Simulation summary

Calculations on Sr2Y2CuAgSe6 [Amm2] with DFT-PBEsol yield a volume of 24.1 Å³ per atom.
Calculations on tetragonal AlAgSc2 [P4/mmm, #123] with DFT-PBEsol yield a lowest optical phonon at the zone centre (negative if imaginary) of 118.0 cm⁻¹.
With DFT-r2SCAN, we obtain for YAgSeS [P21] a mean electron mass of 0.48 electron masses.
With r2SCAN+U, we obtain for monoclinic TaCoFrO2F4 [C2, #5] a net moment of 0.00 μB per atom.
With DFT-r2SCAN, we obtain for CaIrO3-type ZnGeO3 an energy of formation of -1.63 eV per atom.
Calculations on cubic TaLaBa2O6 [Fm-3m, #225] with DFT-r2SCAN yield an energy above hull of 24 meV/atom, a cohesive energy of 6.65 eV/atom, a density of 6.97 g/cm³ and a formation energy with spin-orbit coupling of -3.351 eV/atom.
Calculations on glassy HfO2-La2O3 (molar ratio 92.5:7.5) with r2SCAN+rVV10 (remark: a learned potential made the glass; this method failed its lab check; its conductivities tend to be low) yield a Allen-Feldman thermal conductivity at 300 K of 0.833 W/(m K) and a thermal diffusivity at 300 K of 0.336 mm²/s.
Calculations on Y2SeO5 [Aem2] with rVV10 yield a mean electron mass of 1.85 electron masses.